DFT results

GGA-PBEsol gives CuCaSi (P-62m) a volume of the unit cell (Z = 3) of 160.3 Å³ and a volume per atom of 17.81 Å³.

GGA-PBE gives In2BaAs2 (R-3m) a volume of the unit cell (hexagonal axes, 15 atoms) of 467.2 Å³.